- CdZn2Se3 (space group I-4m2), on the lattice of MgZn2Se3: HSE06@PBE theoretical min. direct gap 2.002 eV
- CdMg2N2 (space group P-3m1, No. 164): hybrid DFT (HSE06) theoretical min. direct gap 1.886 eV
- RbICl2 (space group R-3m, No. 166): PBEsol0 theoretical min. direct gap 4.119 eV
- zinc-blende CdS, (111)-plane biaxial strain: -0.75%: DFT-PBE theoretical min. direct gap 1.036 eV; vs expt.: unstrained CdS (sphalerite, F-43m): band gap 2.4 eV
- rhombohedral perovskite LaAlO3, at p = 9 GPa: HSE06@PBE theoretical min. direct gap 5.606 eV; vs expt.: LaAlO3 (perovskite, R-3c) at ambient pressure: band gap 5.6 eV
- GaP, (001)-plane biaxial strain: -0.8%: GW (G₀W₀@PBE) theoretical min. direct gap 2.843 eV; vs expt.: unstrained GaP (zincblende, F-43m): smallest direct gap 2.8 eV (Γ15v to Γ1c)
- ordered InTe0.5Se0.5, atomically thin sheet, two monolayers stacked with a 180° twist, selenium above indium: hybrid DFT (HSE06) theoretical min. direct gap 1.590 eV
- B3 BeS, at p = 9 GPa: hybrid DFT (HSE06) theoretical min. direct gap 6.834 eV
- Ba2ZnN2 (space group I4/mmm, No. 139), (100)-plane biaxial strain: -2%: DFT (r2SCAN) theoretical min. direct gap 0.532 eV
- ordered AlP0.75As0.25 (space group R3m, No. 160): hybrid DFT (HSE06) theoretical min. direct gap 3.017 eV
- ordered Sn0.5Ge0.5O2 (space group Cmmm, No. 65), uniaxial strain ε = -1.2% along [010]: DFT-PBEsol theoretical min. direct gap 1.021 eV
- ScYN2 (space group P3m1, No. 156), lattice fixed to that of ScInN2: HSEsol theoretical min. direct gap 4.012 eV
- sphalerite (ZnS): B3LYP theoretical min. direct gap 3.626 eV; vs expt.: band gap 3.84 eV (β, zincblende)
- ZnO: HSE06@PBE theoretical min. direct gap 2.658 eV; vs expt.: band gap 3.44 eV
- NaInSe2 (space group R-3m, No. 166), at p = 2 GPa: DFT (LDA) theoretical min. direct gap 1.258 eV
- ZnTe, (110) face, d_slab = 6.6 Å: DFT-PBEsol theoretical min. direct gap 1.817 eV; vs expt.: bulk ZnTe (F-43m): band gap 2.26 eV (bulk)
- Al4PAsSb2 (space group I-42m, No. 121): MS2 theoretical min. direct gap 1.086 eV
- PtS (space group P42/mmc, No. 131), at p = 12 GPa: GW (G₀W₀@PBE) theoretical min. direct gap 0.853 eV; vs expt.: PtS (P42/mmc) at ambient pressure: band gap 0.64 eV (thermal gap)
- TiSiC2 (space group P-4m2, No. 115): PBEsol0 theoretical min. direct gap 2.261 eV
- zinc-blende CdTe (space group F-43m), -3% uniaxial strain along [111]: PBE0 theoretical min. direct gap 2.039 eV; vs expt.: unstrained CdTe (zinc blende, F-43m): band gap 1.5 eV
- Cs2Pb2Cl5Br (space group Cmmm, No. 65), sheared by +4.5% between the [010] and [100] axes: PBE0@PBE theoretical min. direct gap 3.187 eV
- YSc2N3 (space group Cmcm, No. 63), (001) face, d_slab = 11.7 Å: r²SCAN+D3(BJ)-ATM theoretical min. direct gap 0.502 eV
- NaNGeO (space group R3m, No. 160): HSE06@PBE theoretical min. direct gap 1.610 eV
- ordered Ga0.5Al0.5N (space group R-3m, No. 166): PBE0@PBE theoretical min. direct gap 4.921 eV